Computed values

Li2CoFe3O8 (space group P-1)
functional: r²SCAN+U
ρ: 4.39 g/cm³
E_compound − E_competing phases: 58 meV atom⁻¹

tetragonal AuGe3Sr (space group I4mm, #107)
functional: DFT-r2SCAN
ρ: 7.69 g/cm³
E_compound − E_competing phases: 47 meV atom⁻¹
cohesive energy Ec: 3.78 eV per atom
Fermi-level density of states: 0.25 per eV per atom